S₆SnWZr (space group #156) by hybrid DFT (HSE06) -> mean density of states in a window of roughly ±0.2 eV centred on EF 0.130 states/eV per atom
ordered Al₀.₂₅In₀.₇₅Se (space group #221) by DFT (LDA) -> mean density of states in a window of roughly ±0.2 eV centred on EF 0.405 states/eV per atom
Ba₂PtSi (space group #160) by OFR2 -> mean density of states in a window of roughly ±0.2 eV centred on EF 0.757 states/eV per atom, avg. Fermi velocity vF 2.742 10⁵ m/s
Ti2NSb (space group R3m) by vdW-DF3-opt1 -> mean density of states in a window of roughly ±0.2 eV centred on EF 0.508 states/eV per atom, avg. Fermi velocity vF 4.511 10⁵ m/s
C₂V₂Zr (space group #166) by optB88-vdW -> mean density of states in a window of roughly ±0.2 eV centred on EF 0.456 states/eV per atom
Al₄MoPt₂Ta (space group #47) by HSEsol -> mean density of states in a window of roughly ±0.2 eV centred on EF 0.326 states/eV per atom
Sn4SSe2Te (space group R3m), on the lattice of Ge4SSe2Te by optB88-vdW -> mean density of states in a window of roughly ±0.2 eV centred on EF 0.145 states/eV per atom
Ge₂Pd₅Sr (space group #71), +1.2% (001) biaxial strain by DFT (r2SCAN) -> mean density of states in a window of roughly ±0.2 eV centred on EF 0.411 states/eV per atom, E(ε) − E(0) 2.741 meV per atom, avg. in-plane stress (+ = tension) 2.068 GPa
CrGeV₆ (space group #200), +2.4% [001] uniaxial strain, lateral dimensions fixed by MS1 -> mean density of states in a window of roughly ±0.2 eV centred on EF 0.846 states/eV per atom
neodymium chromate(V) (space group #141), (110) surface, 5.1 Å thick film by PBEsol+SOC -> mean density of states in a window of roughly ±0.2 eV centred on EF 0.923 states/eV per atom, largest single-site spin moment (m_max) 2.932 μB, largest magnitude of the atomic orbital moment μL 1.889 μB
In5P2Sb3 (space group Immm), (010) surface, 11.5 Å film by HISS -> mean density of states in a window of roughly ±0.2 eV centred on EF 0.263 states/eV per atom
Ti2CoNiSi4 (space group Pm) by DFT (r2SCAN) -> mean density of states in a window of roughly ±0.2 eV centred on EF 0.392 states/eV per atom
VTaGe (space group I4/mmm) by r²SCAN-L -> mean density of states in a window of roughly ±0.2 eV centred on EF 0.832 states/eV per atom
CoCu₂NPd (space group #123), -1.5% (001) biaxial strain by AM05 (remark: doubtful) -> mean density of states in a window of roughly ±0.2 eV centred on EF 0.684 states/eV per atom, E(ε) − E(0) 5.235 meV per atom
CSc₆Sn₂ (space group #225) by LAK -> mean density of states in a window of roughly ±0.2 eV centred on EF 1.078 states/eV per atom
RuCu5 (space group P4/mmm) by BLYP -> mean density of states in a window of roughly ±0.2 eV centred on EF 0.606 states/eV per atom
CrB-type GeY by hybrid DFT (HSE06) -> mean density of states in a window of roughly ±0.2 eV centred on EF 0.392 states/eV per atom, avg. Fermi velocity vF 5.751 10⁵ m/s
CaYGe2 (space group Amm2), on the lattice of CaYSi2 by BEEF-vdW -> mean density of states in a window of roughly ±0.2 eV centred on EF 0.539 states/eV per atom, avg. Fermi velocity vF 3.701 10⁵ m/s
Co₃CuNi₄ (space group #123) by DFT-PBEsol -> mean density of states in a window of roughly ±0.2 eV centred on EF 0.993 states/eV per atom, electron spin polarization in an energy window around EF -68.24 %, largest single-site spin moment (m_max) 1.682 μB
Au2CuSbSe4 (space group I-42m), at 1 GPa by hybrid DFT (HSE06) -> mean density of states in a window of roughly ±0.2 eV centred on EF 0.045 states/eV per atom
CHfZr₃ (space group #221) by DFT (r2SCAN) -> mean density of states in a window of roughly ±0.2 eV centred on EF 1.127 states/eV per atom, Drude plasma energy ħω_p averaged over directions 3.805 eV, direction-averaged ρλ 11.67 10⁻¹⁶ Ω m²
AlIn₂P₃ (space group #12), +2.25% (001) biaxial strain by SCAN+rVV10 -> mean density of states in a window of roughly ±0.2 eV centred on EF 0.304 states/eV per atom, E(ε) − E(0) 6.791 meV per atom, avg. in-plane stress (+ = tension) 2.318 GPa
Li₈Sn (space group #139) by hybrid DFT (HSE06) -> mean density of states in a window of roughly ±0.2 eV centred on EF 0.292 states/eV per atom
CoNbPtRu (space group #47) by DFT-PBEsol -> mean density of states in a window of roughly ±0.2 eV centred on EF 0.695 states/eV per atom, avg. Fermi velocity vF 3.943 10⁵ m/s